First-principles data

PBEsol+DMFT predicts that the (110) surface of Co2C (space group Pnnm) (9.1 Å film) has a coefficient of the T-linear term in the electronic heat capacity of 22.221 mJ/(mol K²).
DFT-r2SCAN gives OsRa₃O₆ (space group No. 87) an E above hull of 19 meV/atom, a cohesive energy E_c of 5.20 eV per atom, a density of states at the Fermi level of 0.24 per eV per atom, a band-structure Sommerfeld coefficient γ_band of 5.7 mJ/(mol K²), a density ρ of 8.99 g cm⁻³ and a formation energy per atom including spin-orbit coupling of -2.247 eV per atom.
DFT-r2SCAN gives Y2CuAl3 (space group Cm) an E above hull of 32 meV/atom, a cohesive energy E_c of 4.32 eV per atom, a density of states at the Fermi level of 0.48 per eV per atom, a band-structure Sommerfeld coefficient γ_band of 6.84 mJ/(mol K²) and a density ρ of 4.40 g cm⁻³.
DFT-r2SCAN gives In₂Ti₆Ge (space group No. 189) an E above hull of 53 meV/atom, a cohesive energy E_c of 4.41 eV per atom, a density of states at the Fermi level of 0.69 per eV per atom, a band-structure Sommerfeld coefficient γ_band of 14.67 mJ/(mol K²) and a density ρ of 5.94 g cm⁻³.
PBEsol+DMFT predicts that Al₄Co₃ (space group No. 139) has a coefficient of the T-linear term in the electronic heat capacity of 44.065 mJ/(mol K²).
r²SCAN+rVV10 gives InAlSb2 (space group I-42d) an entropy of lattice vibrations at 50 K of 25.6 J/(mol K), an entropy of lattice vibrations at 100 K of 61.6 J/(mol K), an entropy of lattice vibrations at 200 K of 115.2 J/(mol K), an entropy of lattice vibrations at 298 K of 151.6 J/(mol K), an entropy of lattice vibrations at 600 K of 218.8 J/(mol K) and an entropy of lattice vibrations at 1000 K of 269.2 J/(mol K).
DFT-r2SCAN predicts that Ga-doped Ag₅Zn₈ (Ga on 3/16 Zn sites) has a relative formation volume of -2.32 %, a Δ_fH of 0.00360 eV/atom and an energy above competing phases of 0.033 eV/atom.
DFT-r2SCAN predicts that CoMo₅V₆ (space group No. 71) has an E above hull of 30 meV/atom, a cohesive energy E_c of 5.19 eV per atom, a density of states at the Fermi level of 0.60 per eV per atom, a band-structure Sommerfeld coefficient γ_band of 17.0 mJ/(mol K²) and a density ρ of 8.40 g cm⁻³.
DFT-r2SCAN predicts that CoMn₂Ge (space group No. 44) has an entropy of lattice vibrations at 50 K of 8.4 J/(mol K), an entropy of lattice vibrations at 100 K of 36.4 J/(mol K), an entropy of lattice vibrations at 200 K of 88.0 J/(mol K), an entropy of lattice vibrations at 298 K of 124.0 J/(mol K), an entropy of lattice vibrations at 600 K of 191.2 J/(mol K) and an entropy of lattice vibrations at 1000 K of 241.6 J/(mol K).
DFT-r2SCAN predicts that Rh3B (space group Imm2) has an E above hull of 62 meV/atom, a cohesive energy E_c of 5.80 eV per atom, a density of states at the Fermi level of 1.08 per eV per atom, a band-structure Sommerfeld coefficient γ_band of 10.20 mJ/(mol K²) and a density ρ of 10.9 g cm⁻³.
harmonic phonons (r²SCAN, with PBEsol+U's Born charges) gives FeAcO₃ (space group No. 74) (element: O) a r2SCAN ratio of the top to the bottom of the first phonon gap (1 if gapless) of 1.06, a ZPVE (r²SCAN) of 53.1 meV/atom, a r2SCAN vibrational entropy at 298 K of 122.0 J/(mol K), a harmonic heat capacity at 298 K by r2SCAN of 104.0 J/(mol K), a r2SCAN O-projected mean phonon frequency ⟨ω⟩ of 361 cm-1 and a r²SCAN average force constant of oxygen of 144 N/m.
DFT-r2SCAN predicts that ordered Sn₀.₅Ge₀.₅O₂ (space group No. 65) has an entropy of lattice vibrations at 50 K of 1.8 J/(mol K), an entropy of lattice vibrations at 100 K of 9.0 J/(mol K), an entropy of lattice vibrations at 200 K of 28.8 J/(mol K), an entropy of lattice vibrations at 298 K of 47.7 J/(mol K), an entropy of lattice vibrations at 600 K of 90.9 J/(mol K) and an entropy of lattice vibrations at 1000 K of 126.9 J/(mol K).
DFT-r2SCAN gives Li₄SeO₅ (space group No. 15) a heat capacity C_v at 50 K of 12 J/(mol K), a heat capacity C_v at 100 K of 48 J/(mol K), a heat capacity C_v at 200 K of 126 J/(mol K), a heat capacity C_v at 298 K of 174 J/(mol K), a heat capacity C_v at 600 K of 226 J/(mol K) and a heat capacity C_v at 1000 K of 240 J/(mol K).
r²SCAN+rVV10 gives cubic Ca₃PCl₃ a heat capacity C_v at 50 K of 46.9 J/(mol K), a heat capacity C_v at 100 K of 107.1 J/(mol K), a heat capacity C_v at 200 K of 151.2 J/(mol K), a heat capacity C_v at 298 K of 163.1 J/(mol K), a heat capacity C_v at 600 K of 171.5 J/(mol K) and a heat capacity C_v at 1000 K of 173.6 J/(mol K).
DFT-r2SCAN predicts that Ga₂PdSc (space group No. 62) has an E above hull of 9 meV/atom, a cohesive energy E_c of 4.24 eV per atom, a density of states at the Fermi level of 0.36 per eV per atom, a band-structure Sommerfeld coefficient γ_band of 3.36 mJ/(mol K²) and a density ρ of 7.22 g cm⁻³.
DFT-r2SCAN predicts that trinickel silicide (Ni₃Si) (space group No. 139) has an E above hull of 50 meV/atom, a cohesive energy E_c of 5.04 eV per atom, a density of states at the Fermi level of 1.03 per eV per atom, a band-structure Sommerfeld coefficient γ_band of 9.68 mJ/(mol K²) and a density ρ of 8.11 g cm⁻³. In the lab, Ni3Si (Cu3Au type, Pm-3m) shows a density of 7.905 g/cm³.
DFT-r2SCAN gives NiScY₂ (space group No. 62) an E above hull of 35 meV/atom, a cohesive energy E_c of 4.43 eV per atom, a density of states at the Fermi level of 1.11 per eV per atom, a band-structure Sommerfeld coefficient γ_band of 10.44 mJ/(mol K²) and a density ρ of 4.78 g cm⁻³.
r²SCAN+U predicts that AlMnO₃ (space group No. 2) has a heat capacity C_v at 50 K of 4.0 J/(mol K), a heat capacity C_v at 100 K of 22.0 J/(mol K), a heat capacity C_v at 200 K of 62.0 J/(mol K), a heat capacity C_v at 298 K of 87.0 J/(mol K), a heat capacity C_v at 600 K of 113.0 J/(mol K) and a heat capacity C_v at 1000 K of 120.0 J/(mol K).
PBEsol+DMFT gives RuMoWV (space group No. 216) a coefficient of the T-linear term in the electronic heat capacity of 11.852 mJ/(mol K²).
DFT-r2SCAN predicts that ZnRu₄Hf₅ (space group No. 123) has an E above hull of 8 meV/atom, a cohesive energy E_c of 6.58 eV per atom, a density of states at the Fermi level of 0.15 per eV per atom, a band-structure Sommerfeld coefficient γ_band of 3.6 mJ/(mol K²), a density ρ of 13.29 g cm⁻³ and a formation energy per atom including spin-orbit coupling of -0.741 eV per atom.
r²SCAN+rVV10 predicts that Bi₃Pt₄Ba₂Sb (space group No. 115) has an E above hull of 34 meV/atom, a cohesive energy E_c of 4.65 eV per atom, a density of states at the Fermi level of 0.52 per eV per atom, a band-structure Sommerfeld coefficient γ_band of 12.2 mJ/(mol K²), a density ρ of 11.71 g cm⁻³ and a formation energy per atom including spin-orbit coupling of -0.639 eV per atom.
r²SCAN+rVV10 gives C₂H₅N₃OS (space group No. 14) an entropy of lattice vibrations at 50 K of 18 J/(mol K), an entropy of lattice vibrations at 100 K of 50 J/(mol K), an entropy of lattice vibrations at 200 K of 104 J/(mol K), an entropy of lattice vibrations at 298 K of 149 J/(mol K), an entropy of lattice vibrations at 600 K of 260 J/(mol K) and an entropy of lattice vibrations at 1000 K of 370 J/(mol K).
PBEsol+DMFT gives CuCo₇Ta₃Ti (space group No. 156) a coefficient of the T-linear term in the electronic heat capacity of 62.47 mJ/(mol K²).
DFT-r2SCAN predicts that AlFe₂MnC (space group No. 12) has an E above hull of 77 meV/atom, a cohesive energy E_c of 4.84 eV per atom, a density of states at the Fermi level of 0.32 per eV per atom, a band-structure Sommerfeld coefficient γ_band of 3.75 mJ/(mol K²) and a density ρ of 5.92 g cm⁻³.